PET-OMat-S+D3(BJ) (machine-learned potential) gives Ru<sub>2</sub>AlGa<sub>3</sub> (C2) a unit cell volume of 166.4 Å³, a number of formula units Z of 2 and a volume per atom of 13.87 Å³. DFT (r2SCAN) gives Ir<sub>4</sub>Sb<sub>4</sub>TeS<sub>3</sub> (R3) a volume of the unit cell (hexagonal axes) of 709.1 Å³, a number of formula units Z of 3 and a volume per atom of 19.70 Å³. DFT (PBE) gives Ti<sub>2</sub>V<sub>3</sub>Ir<sub>2</sub>Al (P-4m2) a unit-cell volume (Z = 1) of 115.8 Å³ and a volume per atom of 14.48 Å³. DFT (PBEsol) gives FeRu<sub>3</sub>Pt<sub>8</sub> (C2/m) (remark: not the ground state) a unit-cell volume of 344.5 Å³ and a number of atoms in the cell of 24.